Simulation summary

[r²SCAN] Cu3Al (P4/mmm): average interband ε₂ between 800 and 2500 nm = 20